DFT results

When AgI (P63mc) is measured, the standard entropy is 115.5 J/(mol K) (iodargyrite, 298 K). When beta-AgI is calculated with r2SCAN+rVV10, the vibrational entropy at 50 K is 34.0 J/(mol K), the vibrational entropy at 100 K is 61.0 J/(mol K), the vibrational entropy at 200 K is 93.4 J/(mol K), the vibrational entropy at 298 K is 112.8 J/(mol K), the vibrational entropy at 600 K is 147.4 J/(mol K) and the vibrational entropy at 1000 K is 172.8 J/(mol K).

When CdIrLa in #63 is calculated with DFT-r2SCAN, the energy above the convex hull is 21 meV per atom, the cohesive energy is 4.63 eV atom⁻¹, the density of states at the Fermi level is 0.48 per eV per atom, the γ_band is 3.39 mJ/(mol K²), the theoretical density is 10.19 g cm⁻³ and the E_form (SOC) is -0.571 eV atom⁻¹.

When Hf6NiP2 in #189 is calculated with DFT-r2SCAN, the energy above the convex hull is 39 meV per atom, the cohesive energy is 6.33 eV atom⁻¹, the density of states at the Fermi level is 0.63 per eV per atom, the γ_band is 13.41 mJ/(mol K²), the theoretical density is 12.27 g cm⁻³ and the E_form (SOC) is -0.824 eV atom⁻¹.

We ran DFT-r2SCAN on MnNbP in #62 and found that its energy above the convex hull is 0.0 meV per atom, its cohesive energy is 5.21 eV atom⁻¹, its density of states at the Fermi level is 0.51 per eV per atom, its γ_band is 3.60 mJ/(mol K²) and its theoretical density is 7.34 g cm⁻³.

When GaVO4 in Cmcm is calculated with DFT-PBEsol, the one-third of the trace of the high-frequency dielectric tensor is 4.442, the αV/3 (300 K) is 6.434 ×10⁻⁶ K⁻¹, the Grüneisen constant γ at room temperature is 0.723, the constant-pressure heat capacity (Cp) at room temperature is 109.32 J/(mol K), the S at 298.15 K is 103.26 J/(mol K) and the mean long-wavelength refractive index is 2.108.

When La8P3Te4Se in R-3m is calculated with r2SCAN+rVV10, the energy above the convex hull is 0.0 meV per atom, the cohesive energy is 5.53 eV atom⁻¹, the density of states at the Fermi level is 0.39 per eV per atom, the γ_band is 14.6 mJ/(mol K²), the theoretical density is 6.08 g cm⁻³ and the E_form (SOC) is -1.957 eV atom⁻¹.

We ran DFT-r2SCAN on In2MgRh4Sc in #123 and found that its energy above the convex hull is 0.0 meV per atom, its cohesive energy is 4.81 eV atom⁻¹, its density of states at the Fermi level is 0.22 per eV per atom, its γ_band is 4.16 mJ/(mol K²) and its theoretical density is 9.25 g cm⁻³.

When B2GeRe2Sc2Ti in #108 (element: Ge) is calculated with a learned potential, harmonic, on a structure that the potential relaxed and DFT didn't, the upper edge divided by lower edge of the lowest-frequency gap in the phonon spectrum computed with a machine-learning force field (1 without a gap) is 1.13, the MLIP zero-point energy E_ZPE is 52.8 meV per atom, the vibrational contribution to the entropy at T = 298 K (ML potential) is 188.0 J/(mol K), the centroid of the Ge partial VDOS from a machine-learned force field (MLFF) is 212 cm-1 and the one-dimensional root-mean-square displacement of germanium at 298 K (MLIP) is 0.060 angstrom.

When Rh6TaTi in #123 is calculated with DFT-r2SCAN, the energy above the convex hull is 0.0 meV per atom, the cohesive energy is 6.33 eV atom⁻¹, the density of states at the Fermi level is 0.56 per eV per atom, the γ_band is 10.56 mJ/(mol K²), the theoretical density is 12.38 g cm⁻³ and the E_form (SOC) is -0.664 eV atom⁻¹.

We ran PBEsol+DMFT on Zr4CoAg3 in P4/mmm and found that its electronic specific heat coefficient is 29.368 mJ/(mol K²).

When Au2Ta3 in #139 is calculated with DFT-r2SCAN, the energy above the convex hull is 0.0 meV per atom, the cohesive energy is 6.31 eV atom⁻¹, the density of states at the Fermi level is 0.62 per eV per atom, the γ_band is 7.35 mJ/(mol K²), the theoretical density is 17.72 g cm⁻³ and the E_form (SOC) is -0.195 eV atom⁻¹.

Experimentally, BaO (Fm-3m) has a Grüneisen parameter of 1.56 and a heat capacity of 48 J/(mol K) (298 K). Experimentally, BaO (cubic, Fm-3m) has a linear thermal expansion coefficient of 17.8 10⁻⁶/K. Experimentally, BaO (phase not stated) has a standard entropy of 16.8 cal/(mol K) (298 K, nonstoichiometric phase). We ran PET-OMAD-S (machine-learned potential) on BaO in #216 and found that its αV/3 (300 K) is 8.498 ×10⁻⁶ K⁻¹, its Grüneisen constant γ at room temperature is 0.893, its constant-pressure heat capacity (Cp) at room temperature is 46.18 J/(mol K) and its S at 298.15 K is 74.16 J/(mol K).

We ran DFT-r2SCAN on GeO3Sr in #15 and found that its heat capacity at constant volume (50 K) is 20.5 J/(mol K), its heat capacity at constant volume (100 K) is 48.0 J/(mol K), its heat capacity at constant volume (200 K) is 80.0 J/(mol K), its heat capacity at constant volume (298 K) is 96.5 J/(mol K), its heat capacity at constant volume (600 K) is 115.0 J/(mol K) and its heat capacity at constant volume (1000 K) is 121.0 J/(mol K).

When CuHfScZr in #99 is calculated with DFT-r2SCAN, the energy above the convex hull is 51 meV per atom, the cohesive energy is 5.09 eV atom⁻¹, the density of states at the Fermi level is 1.00 per eV per atom, the γ_band is 9.40 mJ/(mol K²), the theoretical density is 7.74 g cm⁻³ and the E_form (SOC) is -0.097 eV atom⁻¹.

We ran r2SCAN, quasi-harmonic to first order, at constant pressure, with the electrons' part, if any on CCr3V3 in #227 and found that its heat capacity at constant pressure at room temperature (r2SCAN) is 149.1 J/(mol K).

When HfNiGe in Pnma is calculated with PBEsol+DMFT, the electronic specific heat coefficient is 1.221 mJ/(mol K²).